Calculations on Ba1 Pt1 Te1 (P63/mmc) (at 300 K) with r²SCAN+rVV10 yield a phonon frequency at 50% of cumulative κ_lat (grain size 100 nm) of 44 cm^-1 and a phonon frequency at 90% of cumulative κ_lat (grain size 100 nm) of 79 cm^-1.